DFT results

orthorhombic magnesium niobium oxide Mg$_{6}$NbO$_{8}$ (Cmme) (gap: G0W0, wavelength: 589, thickness: 500) was studied in r2SCAN with independent particles and G0W0's gap, at 589 nm, where its refractive index at 589 nm, if that lies below the direct gap equals 1.92 and its birefringence at 589 nm, if that lies below the direct gap equals 0.335.
triclinic MgGa(CN$_{2}$)$_{2}$(OH) (P1) (gap: HSE06, wavelength: 589, thickness: 500) was studied in r2SCAN with independent particles and HSE06's gap, at 589 nm, where its refractive index at 589 nm, if that lies below the direct gap equals 1.93 and its birefringence at 589 nm, if that lies below the direct gap equals 0.648.